Calculated properties

Within r²SCAN+rVV10, CeBr₈ (C2/c) is found to have an average net Bader charge per Ce atom of 2.03 e and an average net Bader charge per Br atom of -0.25 e.
Within r²SCAN+rVV10, Ba₂IrSi (R3m) is found to have an average net Bader charge per Ba atom of 0.80 e, an average net Bader charge per Ir atom of -1.83 e and an average net Bader charge per Si atom of 0.22 e.